First-principles data

## FeCl3 in Cm
r2SCAN+rVV10 results
unit cell volume (24 atoms): 563.5 Å³
volume per atom: 23.48 Å³